r²SCAN+rVV10 gives Ho2PbS4 in Pnma a unit-cell volume of 672.0 Å³ and a number of atoms in the cell of 28. DFT (r2SCAN) gives ScGeSe2I in I-4m2 a cell volume V (10 atoms) of 304.0 Å³. DFT (LDA) gives ScBrI2 in C2/m a cell volume V of 524.0 Å³ and a number of formula units Z of 4. r²SCAN+rVV10 predicts that In2Hg3Te5Br2 in Amm2 has a unit cell volume (Z = 2) of 829.4 Å³ and a volume per atom of 34.56 Å³. DFT (LDA) predicts that GaAlO3 in Cm has a volume of the conventional unit cell of 195.3 Å³ and a number of atoms in the cell of 20. DFT-PBEsol gives CuPt7 in Fm-3m a cell volume V (Z = 4) of 467.9 Å³. DFT (LDA) gives CrSe2 (chromium diselenide) in Cmcm a volume of the unit cell of 219.3 Å³ and a number of atoms in the cell of 12. DFT-PBEsol gives AuNiHfSi2 in I-4m2 a cell volume (Z = 2) of 148.9 Å³.